Computed values

compound  symmetry  theory  remark  bulk over shear modulus  longitudinal sound speed [km/s]  transverse sound speed [km/s]  mean sound speed [km/s]  Debye temperature [K]  minimum lattice thermal conductivity [W/(m K)]
La5Y3S8  R-3m  r²SCAN  metallic, and in good metals electrons carry most of the heat  2.06  5.25  2.85  3.18  329  0.74
AuTbGe  P63mc, #186  r²SCAN  metallic, and in good metals electrons carry most of the heat  2.05  3.87  2.10  2.35  253  0.59
InMg5Sr6  Cmmm, #65  r²SCAN  metallic, and in good metals electrons carry most of the heat  1.57  3.75  2.20  2.44  220  0.42
mullite-type Al4Bi2O9  -  r²SCAN  -  1.55  6.05  3.56  3.95  514  1.4
Bi2MgTe4  R-3m  r2SCAN+rVV10  -  1.89  2.79  1.55  1.73  161  0.32
SnAgMg14  P4/mmm, #123  r²SCAN  metallic, and in good metals electrons carry most of the heat  2.23  5.08  2.69  3.01  320  0.74
Ca3Mn2O7  I4/mmm  r2SCAN+U  -  1.62  8.53  4.97  5.51  737  2.1
Al2BaGe2  Pnma, #62  r²SCAN  metallic, and in good metals electrons carry most of the heat  1.50  4.87  2.89  3.20  330  0.71
MnFeN2  I-42d  r²SCAN  metallic, and in good metals electrons carry most of the heat  2.93  6.70  3.25  3.65  492  1.5
Mg2AsO4F  Cc, #9  r²SCAN  -  1.99  7.05  3.87  4.31  566  1.6
C14H9CuNO5  P21, #4  r2SCAN+rVV10  -  2.93  3.92  1.90  2.14  301  0.96
ZnIn2TeSe3  P1  r2SCAN+rVV10  -  1.92  3.35  1.86  2.07  202  0.42
ZnHgTe2  Pmc21, #26  r2SCAN+rVV10  -  2.64  3.20  1.60  1.80  170  0.36
RuNbP  Pnma, #62  r²SCAN  metallic, and in good metals electrons carry most of the heat  2.15  7.00  3.75  4.19  517  1.4
Zn3PtCa3  C2/m, #12  r²SCAN  metallic, and in good metals electrons carry most of the heat  2.68  3.58  1.79  2.00  208  0.48
Sr3Fe2NbO9  P-3m1  r2SCAN+U  metallic, and in good metals electrons carry most of the heat  1.92  7.19  3.98  4.44  574  1.6